Simulation summary

- In6MoO12 (R-3): r2SCAN unit cell volume (hexagonal axes) 700.5 Å³, number of atoms in the cell 57
- Mn$_{2}$BO$_{3}$F (Pnma): PBE+U unit cell volume (Z = 4) 320.6 Å³
- LiLaCdAs$_{2}$ (Pmmm): PBEsol volume of the unit cell 105.7 Å³, number of formula units Z 1
- Al$_{2}$SeS$_{4}$ (I4/m): r²SCAN+rVV10 unit-cell volume 298.1 Å³, number of atoms in the cell 14
- CaY$_{2}$O$_{4}$ (Pnma): HSE06 unit cell volume (Z = 4) 387.0 Å³
- KEu(SO4)2·H2O (P21/c): r2SCAN volume of the conventional unit cell (60 atoms) 763.8 Å³, volume per atom 12.73 Å³
- MgZn$_{3}$Sb$_{4}$ (P2$_{1}$): r²SCAN+rVV10 cell volume 400.5 Å³, number of formula units Z 2
- Sc$_{6}$N$_{3}$S$_{2}$O (C2/m): MACE-MPA-0 (machine-learned potential) cell volume 316.8 Å³, number of atoms in the cell 24
- NaTaO3 (R3c): LAK unit cell volume (hexagonal axes, Z = 6) 359.8 Å³
- VB$_{2}$ (P6$_{3}$/mmc): PBEsol unit cell volume 98.13 Å³, number of atoms in the cell 12
- Ni$_{2}$PtCuAl$_{2}$ (P$\bar{4}$m2): PET-OMat-S (machine-learned potential) cell volume 93.09 Å³, number of formula units Z 1, volume per atom 15.52 Å³
- Mo$_{3}$Rh (Pm$\bar{3}$n): HSE06 unit cell volume 119.6 Å³, number of formula units Z 2
- Cu3Au2Sn (C2/m): PBEsol volume of the conventional unit cell (Z = 2) 182.5 Å³
- KMgRhH6 (F-43m): MACE-MPA-0 (machine-learned potential) unit cell volume 382.9 Å³, number of formula units Z 4
- Nb2MoIrO8 (Imm2): r2SCAN unit cell volume (Z = 2) 274.3 Å³, volume per atom 11.43 Å³
- CuSnO3 (R32): PBEsol unit cell volume (hexagonal axes) 337.4 Å³, number of formula units Z 6, volume per atom 11.25 Å³
- ZnTe (P6$_{3}$mc): r2SCAN volume of the unit cell (Z = 6) 342.9 Å³, volume per atom 28.57 Å³
- BaCu$_{2}$SiSe$_{2}$Te$_{2}$ (C2): r2SCAN unit cell volume (16 atoms) 441.8 Å³, volume per atom 27.61 Å³
- Li$_{3}$AgZn (R3m): r2SCAN unit cell volume (hexagonal axes) 234.9 Å³, number of formula units Z 3, volume per atom 15.66 Å³
- CoAsTe (P213): MACE-MPA-0 (machine-learned potential) unit cell volume (Z = 4) 222.1 Å³, volume per atom 18.51 Å³
- Pr2Ni2Au (Cmmm): r2SCAN unit-cell volume (10 atoms) 209.8 Å³
- V5Si (R-3m): HISS volume of the unit cell (hexagonal axes, Z = 3) 231.8 Å³, volume per atom 12.88 Å³
- Pb$_{2}$SnSSe$_{2}$ (Cm): SevenNet-l3i5 (machine-learned potential) unit cell volume 339.7 Å³, number of atoms in the cell 12
- Cd2Zn5O7 (R3m): r2SCAN unit cell volume (hexagonal axes) 543.3 Å³, number of formula units Z 3